DFT (r2SCAN) run on V3Rh2Pt3 [Pm] finished: mean separation ⟨d⟩ between rhodium and its 12 closest neighbors = 2.698 Å, mean separation ⟨d⟩ between platinum and its 12 closest neighbors = 2.712 Å